Computed values

We ran PBE+D3(BJ) on orthorhombic Al2AsPO8 (space group P222) and found that its volume of the conventional unit cell is 175.6 Å³ and its number of atoms in the cell is 12.
When tetragonal VBAsO (space group P4/nmm) is calculated with PBEsol, the volume of the conventional unit cell is 106.3 Å³ and the number of formula units Z is 2.
When La2Au3Zn (space group Pmm2) is calculated with MACE-MPA-0 (machine-learned potential), the volume of the conventional unit cell is 145.0 Å³ and the number of formula units Z is 1.
We ran r2SCAN+rVV10 on orthorhombic Ag2SiTe3 (space group Imm2) and found that its volume of the conventional unit cell is 360.1 Å³, its number of atoms in the cell is 12 and its volume per atom is 30.01 Å³.
When cubic BiK2Cs (space group Fm-3m) is calculated with PBE, the volume of the conventional unit cell is 710.1 Å³, the number of formula units Z is 4 and the volume per atom is 44.38 Å³.
When orthorhombic PuGe (space group Pnma) is calculated with PET-OMat-S (machine-learned potential) (remark: doubtful: it relaxed to a cell whose proportions differ from the given one's by over 8%), the volume of the conventional unit cell (8 atoms) is 186.5 Å³.
When tetragonal La2ZnO4 (space group I4/mmm) is calculated with MACE-MPA-0 (machine-learned potential), the volume of the conventional unit cell (Z = 2) is 196.6 Å³.
When triclinic Ni4Sr4SbAs3N2 (space group P1) is calculated with PBEsol, the volume of the conventional unit cell is 265.3 Å³ and the number of formula units Z is 1.
We ran PBEsol on TiWN2 (space group P4/mmm) and found that its volume of the conventional unit cell (Z = 1) is 38.57 Å³.
We ran HSE06 on rhombohedral ordered Ga0.4Al0.6P (space group R3m) and found that its volume of the conventional unit cell (hexagonal axes) is 612.2 Å³, its number of atoms in the cell is 30 and its volume per atom is 20.41 Å³.
When hexagonal lanthanum aluminum germanide (space group P-6m2) is calculated with AM05+SOC, the volume of the conventional unit cell (Z = 1) is 68.47 Å³ and the volume per atom is 22.82 Å³.
We ran r2SCAN on high-temperature barium metasilicate and found that its volume of the conventional unit cell is 321.6 Å³ and its number of atoms in the cell is 20.
We ran r2SCAN on Ba8Ni2Au (space group C2/m) and found that its volume of the conventional unit cell is 1069 Å³ and its number of formula units Z is 2.
When orthorhombic AlCu2Ag (space group Pmm2) is calculated with PET-OMat-S (machine-learned potential), the volume of the conventional unit cell (4 atoms) is 56.07 Å³ and the volume per atom is 14.02 Å³.
When monoclinic LiSbS2 (space group C2/c) is calculated with PET-OMat-S (machine-learned potential), the volume of the conventional unit cell (16 atoms) is 344.8 Å³.
We ran r2SCANh on monoclinic Au2Cu4O7 (space group C2) and found that its volume of the conventional unit cell is 636.5 Å³, its number of atoms in the cell is 52 and its volume per atom is 12.24 Å³.